DFT results

scheelite-type SrMoO4 (space group I41/a)
functional: RPBE
remark: the highest of several in any direction
LO phonon frequency at Γ: 871 cm-1